Computed values

crystal  symmetry  case  functional  remark  result
MoHgO4  #15  -  DFT (r2SCAN)  -  shear modulus μ 34 GPa; Young modulus 88 GPa
C2H6N6O2  Cc  -  r2SCAN+rVV10  -  bulk modulus B 24 GPa
CoSrN  #131  -  DFT (r2SCAN)  -  formation energy from the elements -0.6 eV atom⁻¹
In3Cu2Hf3  #189  -  DFT (r2SCAN)  -  Cu quadrupolar coupling constant CQ (absolute value) 17.2 MHz; position of the highest-frequency peak in the copper NQR spectrum 8.62 MHz; main component Vzz of the EFG tensor at In -8.33 ×10²¹ V/m²; EFG asymmetry parameter η at the In site 0.10; In quadrupolar coupling constant CQ (absolute value) 156 MHz; position of the highest-frequency peak in the indium NQR spectrum 25.9 MHz
Sr2C3  #43  -  DFT (r2SCAN)  signs depend on the cell's orientation  second harmonic generation (SHG) coefficient d32 -20.8 pm/V; second harmonic generation (SHG) coefficient d33 -18.8 pm/V; second harmonic generation (SHG) coefficient d31 -6.22 pm/V
ZrMgSb2  #164  -  r2SCAN+rVV10  -  main component Vzz of the EFG tensor at Mg -0.83 ×10²¹ V/m²; EFG asymmetry parameter η at the Mg site 0.00; Mg quadrupolar coupling constant CQ (absolute value) 4.00 MHz; position of the highest-frequency peak in the magnesium NQR spectrum 1.20 MHz; main component Vzz of the EFG tensor at Zr -4.34 ×10²¹ V/m²; EFG asymmetry parameter η at the Zr site 0.00
AlMnEu3S7  #173  -  DFT (r2SCAN)  -  average Eu Bader charge 1.73 e; average Mn Bader charge 1.32 e; average Al Bader charge 2.36 e; average S Bader charge -1.26 e
Ta3Y2Ge4(010) slab  #62  -  the study of adsorption in HSE06 (starting from r2SCAN's structures)  -  DFT-HSE06 adsorption energy of atomic hydrogen -0.93 eV; E_ads of OH (HSE06) -1.752 eV; HSE06 adsorption energy difference E_ads(H) − E_ads(OH) 0.82 eV
ZrHgCu2S2Te2  #5  -  hybrid DFT (HSE06)  -  theoretical energy gap 1.0 eV
a-Si0.378C0.622:H (18 at.% H, mass density 2.512 g cm⁻³)  -  -  r2SCAN+rVV10  a learned potential made the glass  average Born dynamical charge of carbon -1.54 e; average Born dynamical charge of hydrogen -0.03 e; average Born dynamical charge of silicon 2.53 e
In5FeZr  #123  -  DFT (r2SCAN)  metallic, and in good metals electrons carry most of the heat  Pugh's ratio B/G 2.16; longitudinal speed of sound 4.02 km s⁻¹; transverse elastic wave velocity vt 2.15 km s⁻¹; Debye-averaged speed of sound 2.40 km s⁻¹; Debye temperature 257 K; lower limit of lattice thermal conductivity 0.60 W/(m·K)
AlKO2  #61  (001) plane strained biaxially by +0.8%  r2SCAN+rVV10  -  strain energy Es 0.587 meV per atom; ⟨σ∥⟩ (tension positive) 0.838 GPa